NbS2ICl (P-1) / r2SCAN+rVV10 / energy above hull (E_hull): 6 meV atom⁻¹ / atomization energy per atom: 4.16 eV per atom / volumetric mass density: 4.21 g cm⁻³ / energy of formation including the spin-orbit interaction: -1.021 eV per atom
LiMnFeF6 (P321) / r2SCAN+U / energy above hull (E_hull): 0.0 meV atom⁻¹ / volumetric mass density: 3.82 g cm⁻³
K2CoBr5 (I4mm) / r2SCAN+U+rVV10 / energy above hull (E_hull): 96 meV atom⁻¹ / volumetric mass density: 3.52 g cm⁻³
Co3Se4O10Cl2 (C2/m) / r2SCAN+U / energy above hull (E_hull): 0.0 meV atom⁻¹ / volumetric mass density: 4.21 g cm⁻³
BaAcAsTe (R3m) / r2SCAN+rVV10 / energy above hull (E_hull): 78 meV atom⁻¹ / atomization energy per atom: 4.77 eV per atom / volumetric mass density: 6.23 g cm⁻³ / energy of formation including the spin-orbit interaction: -1.863 eV per atom
Pb3Sb2Te2S4 (R-3m) / r2SCAN+rVV10 / energy above hull (E_hull): 9 meV atom⁻¹ / atomization energy per atom: 3.38 eV per atom / volumetric mass density: 6.75 g cm⁻³ / energy of formation including the spin-orbit interaction: -0.380 eV per atom
NaTl3Nb4O9(PO4)2 (Ama2) / r²SCAN / energy above hull (E_hull): 0.0 meV atom⁻¹ / atomization energy per atom: 5.75 eV per atom / volumetric mass density: 5.71 g cm⁻³ / energy of formation including the spin-orbit interaction: -2.470 eV per atom
MnPO3F·2H2O (P-1) / r2SCAN+U+rVV10 / energy above hull (E_hull): 10 meV atom⁻¹ / volumetric mass density: 2.83 g cm⁻³
Mn(CO3)2 (P21/c) / r2SCAN+U / energy above hull (E_hull): 50 meV atom⁻¹ / volumetric mass density: 3.21 g cm⁻³
RbLaTe2O8 (C2/c) / r²SCAN / energy above hull (E_hull): 0.0 meV atom⁻¹ / atomization energy per atom: 4.52 eV per atom / volumetric mass density: 5.85 g cm⁻³ / energy of formation including the spin-orbit interaction: -1.842 eV per atom
Ba3SiS5 (I4/mcm) / r2SCAN+rVV10 / energy above hull (E_hull): 21 meV atom⁻¹ / atomization energy per atom: 5.02 eV per atom / volumetric mass density: 4.17 g cm⁻³; vs observed: Ba3SiS5 (Pnma): density = 4.04 g/cm³ (X-ray diffraction)
Sr3CaH4Br4 (P4mm) / r2SCAN+rVV10 / energy above hull (E_hull): 11 meV atom⁻¹ / atomization energy per atom: 3.55 eV per atom / volumetric mass density: 4.20 g cm⁻³